crystal & symmetry & theory & result \\
\hline
Yb3AlN (ytterbium aluminum nitride) & Pm-3m, No. 221 & r2SCAN & cell volume 107.3 Å³; number of formula units Z 1 \\
cubic perovskite BaFeO3 & - & r2SCAN & conventional cell volume (5 atoms) 61.15 Å³ \\
AuAgIn4 intermetallic & P4/mmm, No. 123 & HSE06 & cell volume V 145.0 Å³; number of atoms in the cell 6 \\
Rb2LaInTe4 & P2/m & MS1 & unit-cell volume 317.3 Å³; number of atoms in the cell 8 \\